With a learned potential, harmonic, at constant volume, without any electrons' part, on a structure that the potential relaxed and DFT didn't, we obtain for ScNb(PO4)2(SO4) (No. 9) a harmonic heat capacity at 298 K by a learned potential of 269 J/(mol K).
With PBEsol+DMFT, we obtain for RhNi2Mg3 (No. 123) a Sommerfeld constant of 6.582 mJ/(mol K²).
With r²SCAN+U, we obtain for Ca2Cr3O8 (No. 2) a CV at 50 K of 20 J/(mol K), a CV at 100 K of 77 J/(mol K), a CV at 200 K of 182 J/(mol K), a CV at 298 K of 240 J/(mol K), a CV at 600 K of 299 J/(mol K) and a CV at 1000 K of 315 J/(mol K).
Calculations on SrIn2Al2 (No. 139) with DFT (r2SCAN) yield an E_above_hull of 74 meV atom⁻¹, an E_coh per atom of 3.05 eV per atom, a density of states at the Fermi level of 0.24 per eV per atom, a γ_band of 2.80 mJ/(mol K²) and a mass density of 4.86 g/cm3.
Calculations on FeOTe (No. 51) with r²SCAN+rVV10 yield an E_above_hull of 217 meV atom⁻¹, an E_coh per atom of 4.21 eV per atom, a density of states at the Fermi level of 0.57 per eV per atom, a γ_band of 4.05 mJ/(mol K²), a mass density of 6.60 g/cm3 and an E_form (SOC) of -0.784 eV per atom.
Calculations on BeAs2 (No. 14) with DFT (r2SCAN) yield a phonon entropy Sph(50 K) of 5.7 J/(mol K), a phonon entropy Sph(100 K) of 20.7 J/(mol K), a phonon entropy Sph(200 K) of 49.5 J/(mol K), a phonon entropy Sph(298 K) of 72.3 J/(mol K), a phonon entropy Sph(600 K) of 119.4 J/(mol K) and a phonon entropy Sph(1000 K) of 156.3 J/(mol K).
With DFT (r2SCAN), we obtain for LaSc2NiIr2Sn3 (Amm2) an E_above_hull of 114 meV atom⁻¹, an E_coh per atom of 5.25 eV per atom, a density of states at the Fermi level of 0.39 per eV per atom, a γ_band of 8.28 mJ/(mol K²), a mass density of 9.52 g/cm3 and an E_form (SOC) of -0.723 eV per atom.
With r²SCAN+rVV10, we obtain for Ba2SnTeSe5 (No. 36) an E_coh per atom of 3.87 eV per atom, a density of states at the Fermi level of 0.12 per eV per atom, a γ_band of 2.61 mJ/(mol K²), a mass density of 5.43 g/cm3 and an E_form (SOC) of -1.209 eV per atom.
With PBEsol+DMFT, we obtain for Co4Pt6Ni2CuAu3 (P1) a Sommerfeld constant of 313.4 mJ/(mol K²).
Calculations on Zr4RuAlC2 (P-6m2) (at 4 GPa) with PBEsol+DMFT yield a Sommerfeld constant of 11.800 mJ/(mol K²).
Calculations on Cs2Lu7CCl18 (No. 148) with r²SCAN+rVV10 yield an E_above_hull of 0.0 meV atom⁻¹, an E_coh per atom of 4.78 eV per atom, a density of states at the Fermi level of 0.36 per eV per atom, a γ_band of 23.8 mJ/(mol K²) and a mass density of 4.89 g/cm3.
With PBEsol+DMFT, we obtain for HfNb2Mo (No. 123) (+4.5% shear deformation between [001] and [100]) a Sommerfeld constant of 12.808 mJ/(mol K²).
Calculations on Zr2FeCoIr2Al2 (No. 115) with DFT (r2SCAN) yield an E_above_hull of 93 meV atom⁻¹, an E_coh per atom of 6.01 eV per atom, a density of states at the Fermi level of 0.14 per eV per atom, a γ_band of 2.72 mJ/(mol K²), a mass density of 10.22 g/cm3 and an E_form (SOC) of -0.723 eV per atom.
Calculations on a slab cut parallel to the (10-11) plane of Ni2AuIn4 (film thickness ~7 Å, plane indexed on the ordered lattice, Ag replacing the outermost In atoms) with PBEsol+DMFT yield a Sommerfeld constant of 11.648 mJ/(mol K²).
With DFT (r2SCAN), we obtain for Sr2Ru2O7 (Fd-3m) an E_above_hull of 81 meV atom⁻¹, an E_coh per atom of 5.17 eV per atom, a density of states at the Fermi level of 0.22 per eV per atom, a γ_band of 5.8 mJ/(mol K²) and a mass density of 5.71 g/cm3.
Calculations on Co4AgSe8 (F-43m) with PBEsol+DMFT yield a Sommerfeld constant of 24.09 mJ/(mol K²).
With r²SCAN+rVV10, we obtain for Sc4SBr6 (Pbam) an E_above_hull of 10 meV atom⁻¹, an E_coh per atom of 4.51 eV per atom, a density of states at the Fermi level of 0.32 per eV per atom, a γ_band of 8.4 mJ/(mol K²) and a mass density of 3.85 g/cm3.
Calculations on Zr3Fe2Co (P4/mmm) with DFT (r2SCAN) yield an E_above_hull of 80 meV atom⁻¹, an E_coh per atom of 5.31 eV per atom, a density of states at the Fermi level of 0.76 per eV per atom, a γ_band of 10.68 mJ/(mol K²) and a mass density of 7.47 g/cm3.
With PBEsol+DMFT, we obtain for Co2PtNi4 (No. 44) a Sommerfeld constant of 134.68 mJ/(mol K²).
With DFT (r2SCAN), we obtain for ordered HfIn0.5Al0.5 (No. 123) an E_above_hull of 26 meV atom⁻¹, an E_coh per atom of 5.02 eV per atom, a density of states at the Fermi level of 0.68 per eV per atom, a γ_band of 3.18 mJ/(mol K²), a mass density of 10.38 g/cm3 and an E_form (SOC) of -0.341 eV per atom.
With DFT (r2SCAN), we obtain for RbPdF3 (No. 221) a phonon entropy Sph(50 K) of 19.5 J/(mol K), a phonon entropy Sph(100 K) of 59.5 J/(mol K), a phonon entropy Sph(200 K) of 122.0 J/(mol K), a phonon entropy Sph(298 K) of 165.5 J/(mol K), a phonon entropy Sph(600 K) of 248.5 J/(mol K) and a phonon entropy Sph(1000 K) of 311.5 J/(mol K).
Calculations on La3MgO (Pm-3m) with r²SCAN, harmonic, at constant volume yield a CV(298 K) from r2SCAN harmonic phonons of 118.0 J/(mol K).
With DFT (r2SCAN), we obtain for Hf3Cu2Zn9 (No. 71) an E_above_hull of 30 meV atom⁻¹, an E_coh per atom of 3.07 eV per atom, a density of states at the Fermi level of 0.41 per eV per atom, a γ_band of 13.7 mJ/(mol K²), a mass density of 9.81 g/cm3 and an E_form (SOC) of -0.203 eV per atom.
With PBEsol+DMFT, we obtain for WRu2Co (No. 166) a Sommerfeld constant of 32.252 mJ/(mol K²).